crystal, symmetry, functional, unit cell volume [Å³], number of atoms in the cell, volume per atom [Å³]
Be1 Bi2 O6 Ti1, P4mm, PBE+D3(BJ), 120.5, 10, 12.05
Al1 N3 Sc1 Y1, C2/c, PET-OMat-S (machine-learned potential), 282.2, 24, 11.76